DFT results

Ta2Nb2C3 in C2/m, #12 by PET-MAD-S 1.6 (machine-learned potential) → lowest optical phonon at the zone centre (negative if imaginary) 121.3 cm⁻¹
Rh2Cu3 in R-3m by PET-MAD-S 1.6 (machine-learned potential) → lowest optical phonon at the zone centre (negative if imaginary) 70.36 cm⁻¹
SrBrI in P4/nmm by r²SCAN → lowest optical phonon at the zone centre (negative if imaginary) 32.28 cm⁻¹, mean electronic relative permittivity 3.751, long-wavelength refractive index (mean over directions) 1.937, birefringence (extraordinary less ordinary index) 0.007
Pt2AgAu in P2/m, #10, biaxially strained by -1% in the (001) plane by PET-MAD-S 1.6 (machine-learned potential) → lowest optical phonon at the zone centre (negative if imaginary) 60.27 cm⁻¹
IrPdCuGa in F-43m, #216, (001) in-plane biaxial strain of +2%, no out-of-plane cell relaxation by GGA-PBEsol → lowest optical phonon at the zone centre (negative if imaginary) 127.6 cm⁻¹
Ca2TaO4 in I4/mmm, #139, P = 2 GPa by r²SCAN → lowest optical phonon at the zone centre (negative if imaginary) -25.66 cm⁻¹
K2ThCu2S4 in C2/m, #12, P = 3 GPa by PET-OMat-S+D3(BJ) (machine-learned potential) → lowest optical phonon at the zone centre (negative if imaginary) 81.00 cm⁻¹
Ru2CuAl3 in Cmmm, #65, lattice fixed to that of Ru2AuAl3 by PET-OMAD-S (machine-learned potential) → lowest optical phonon at the zone centre (negative if imaginary) 124.5 cm⁻¹